Task: estimate the DFT (r2SCAN) result for Sr2BiAlO6 (I4/m).
Answer: splitting of the top two valence bands 0.00 eV